Calculated properties

r2SCAN with HSE06 band edges gives interstitial H in KLi4NbO5 (P-1) (in the growth that favours it most) (remark: further charges may be stable) a ΔEf(q = +1) with the Fermi energy at the VBM of -1.64 eV, a ΔEf(q = 0) with the Fermi energy at the VBM of 2.61 eV and a ΔEf(q = -1) with the Fermi energy at the VBM of 6.09 eV.

HSE06 with r2SCAN's spin-orbit shift predicts that WSeS on BiOBr has a computed energy gap of BiOBr of 3.08 eV and a computed energy gap of WSeS of 1.90 eV.

hybrid DFT (HSE06) predicts that YCuSnTeSe2 (Cmcm) has a computed VBM–CBM gap of 0.90 eV.

r2SCAN with HSE06 band edges predicts that O_P in HgGa4P4Se (R3m) (site 3a at 0 0 0.05, in the growth that favours it most) has a ΔEf(q = +1) with the Fermi energy at the VBM of 1.93 eV and a ΔEf(q = -1) with the Fermi energy at the VBM of 3.26 eV.

DFT-LDA predicts that ScTi2Ga4 (I4/mmm) (remark: doubtful: it includes the strain energy of another functional's geometry) has a formation energy of -0.59 eV/atom.

DFT (r2SCAN) gives Na4BiIn3S8 (R-3m) a CBM effective mass of 0.46 m0.

DFT (PBEsol) gives Cs2H2FCl3 (Fmm2) (+2.4% uniaxial strain along [100], other dimensions held) (remark: without LO-TO splitting) a maximum zone-center phonon frequency (no LO-TO splitting) of 2619 1/cm.

r2SCAN+rVV10 predicts that α-Mg3Sb2 has an rms displacement of Mg along c at 298 K of 0.132 Å, a u_rms,⊥c(Mg, 298 K) of 0.134 Å, an rms displacement of Sb along c at 298 K of 0.104 Å and a u_rms,⊥c(Sb, 298 K) of 0.113 Å.

DFT (r2SCAN) gives Ba2Pt4Zn3Ge (P-4m2) a first-neighbor distance r(Pt–Ge) of 2.55 Å, a first-neighbor distance r(Pt–Zn) of 2.55 Å and a first-neighbor distance r(Ba–Pt) of 3.36 Å.

hybrid DFT (HSE06) predicts that Cs3Ga2F9 (P6_3/mmc) has a computed lowest direct bandgap of 8.41 eV and a computed band gap including spin-orbit coupling of 8.35 eV.

SevenNet-l3i5 (machine-learned potential) predicts that Nb3Fe2Ni (I4/mmm) (remark: without LO-TO splitting) has a maximum zone-center phonon frequency (no LO-TO splitting) of 207 1/cm.

hybrid DFT (HSE06) predicts that BaCaMgF6 (P-31c) has a computed VBM–CBM gap of 8.87 eV.